DFT results

According to r2SCAN with the coupling to phonons, ScZrN2 in R-3m (spin-orbit: if heavy) has a Sommerfeld constant from r2SCAN with any spin-orbit coupling correction included of 3.53 mJ/(mol K²).
According to r2SCAN with the coupling to phonons, the Ca-Ni-In compound CaNi<sub>4</sub>In<sub>6</sub> in #121 has a Sommerfeld constant from r2SCAN with any spin-orbit coupling correction included of 16.31 mJ/(mol K²).
According to r2SCAN with the coupling to phonons, MgAg2In3 in P-4m2 (spin-orbit: if heavy) has a Sommerfeld constant from r2SCAN with any spin-orbit coupling correction included of 7.60 mJ/(mol K²).
At the Eliashberg theory (on r2SCAN's linear response, with PBEsol's spin-orbit correction) level, Ge<sub>5</sub>Te<sub>6</sub> in #166 shows a Sommerfeld constant from r2SCAN with any spin-orbit coupling correction included of 30.87 mJ/(mol K²), a T<sub>c</sub> (anisotropic Eliashberg, r2SCAN, any SOC correction included) of 4.6 K, an electron-phonon coupling strength of 0.93, an isotropic Eliashberg T<sub>c</sub> (r2SCAN, SOC-corrected where applicable) of 4.3 K, a relative width of the superconducting gap distribution on the Fermi surface in r2SCAN, with any spin-orbit coupling correction of 34 % and a clean-limit λ<sub>L</sub> (r2SCAN, SOC-corrected where applicable) of 98 nm.
According to r2SCAN with the coupling to phonons, CaC7 in Cmmm (spin-orbit: if heavy) has a Sommerfeld constant from r2SCAN with any spin-orbit coupling correction included of 8.33 mJ/(mol K²).
At the Eliashberg theory (on r2SCAN's linear response, with PBEsol's spin-orbit correction) level, Cu3Au-type Ir<sub>3</sub>Ti shows a Sommerfeld constant from r2SCAN with any spin-orbit coupling correction included of 9.16 mJ/(mol K²), a T<sub>c</sub> (anisotropic Eliashberg, r2SCAN, any SOC correction included) of 0.6 K, an electron-phonon coupling strength of 0.41, an isotropic Migdal–Eliashberg critical temperature of 0.4 K, a clean-limit λ<sub>L</sub> (r2SCAN, SOC-corrected where applicable) of 42 nm and a clean-limit coherence length of 1252 nm.
According to r2SCAN with the coupling to phonons, Ti<sub>5</sub>O (titanium oxide) in #15 has a Sommerfeld constant from r2SCAN with any spin-orbit coupling correction included of 13.06 mJ/(mol K²).
According to Eliashberg theory (on r2SCAN's linear response, with PBEsol's spin-orbit correction), the V-W-Cr compound V<sub>2</sub>WCr in #71 has a Sommerfeld constant from r2SCAN with any spin-orbit coupling correction included of 14.23 mJ/(mol K²), a T<sub>c</sub> (anisotropic Eliashberg, r2SCAN, any SOC correction included) of 2.1 K, a r2SCAN e-ph coupling parameter λ (incl. SOC correction, if any) of 0.53, an isotropic Eliashberg T<sub>c</sub> (r2SCAN, SOC-corrected where applicable) of 2.0 K, a clean-limit λ<sub>L</sub> (r2SCAN, SOC-corrected where applicable) of 40 nm and an intrinsic coherence length ξ<sub>0</sub> (r²SCAN, SOC-corrected where applicable) of 198 nm.
At the Eliashberg theory (on r2SCAN's linear response, with PBEsol's spin-orbit correction) level, HfZr3C4 in Pm-3m shows a Sommerfeld constant from r2SCAN with any spin-orbit coupling correction included of 2.25 mJ/(mol K²), a T<sub>c</sub> (anisotropic Eliashberg, r2SCAN, any SOC correction included) of 0.0 K, an electron-phonon coupling strength of 0.17, an isotropic Eliashberg T<sub>c</sub> (r2SCAN, SOC-corrected where applicable) of 0.0 K, an electron–phonon coupling constant times mean square phonon energy (r2SCAN, including any spin–orbit correction) of 437 meV² and a logarithmic average phonon frequency ω<sub>log</sub> of 41.1 meV.
According to r2SCAN with the coupling to phonons, Sc3AlO in Pm-3m (spin-orbit: if heavy) has a Sommerfeld constant from r2SCAN with any spin-orbit coupling correction included of 10.64 mJ/(mol K²).
At the Eliashberg theory (on r2SCAN's linear response, with PBEsol's spin-orbit correction) level, La<sub>5</sub>ZnTe<sub>4</sub> (lanthanum zinc telluride) in #87 shows a Sommerfeld constant from r2SCAN with any spin-orbit coupling correction included of 13.34 mJ/(mol K²), a T<sub>c</sub> (anisotropic Eliashberg, r2SCAN, any SOC correction included) of 0.0 K, an electron-phonon coupling strength of 0.232, an isotropic Eliashberg T<sub>c</sub> (r2SCAN, SOC-corrected where applicable) of 0.0 K, an electron–phonon coupling constant times mean square phonon energy (r2SCAN, including any spin–orbit correction) of 33 meV² and a logarithmic average phonon frequency ω<sub>log</sub> of 10.5 meV.
According to Eliashberg theory (on r2SCAN's linear response, with PBEsol's spin-orbit correction), HfRhSi in Pnma has a Sommerfeld constant from r2SCAN with any spin-orbit coupling correction included of 7.73 mJ/(mol K²), a T<sub>c</sub> (anisotropic Eliashberg, r2SCAN, any SOC correction included) of 5.0 K, an electron-phonon coupling strength of 0.71, an isotropic Eliashberg T<sub>c</sub> (r2SCAN, SOC-corrected where applicable) of 4.7 K, a relative width of the superconducting gap distribution on the Fermi surface in r2SCAN, with any spin-orbit coupling correction of 30 % and a clean-limit λ<sub>L</sub> (r2SCAN, SOC-corrected where applicable) of 91 nm.
According to Eliashberg theory (on r2SCAN's linear response, with PBEsol's spin-orbit correction), Hf<sub>2</sub>Si (hafnium silicide) in #140 has a Sommerfeld constant from r2SCAN with any spin-orbit coupling correction included of 3.64 mJ/(mol K²), a T<sub>c</sub> (anisotropic Eliashberg, r2SCAN, any SOC correction included) of 0.0 K, an electron-phonon coupling strength of 0.25, an isotropic Eliashberg T<sub>c</sub> (r2SCAN, SOC-corrected where applicable) of 0.0 K, an electron–phonon coupling constant times mean square phonon energy (r2SCAN, including any spin–orbit correction) of 105 meV² and a logarithmic average phonon frequency ω<sub>log</sub> of 16.7 meV.